Computed values

orthorhombic HgLi2Te2 (Fdd2, no. 43), carriers: both by hybrid DFT (HSE06) → smallest HSE06-calculated vertical energy distance from the hole band to the next band near the VB edge 0.02 eV, HSE06 DOS effective mass m*_d (electron or hole, whichever is larger) 1.27 m0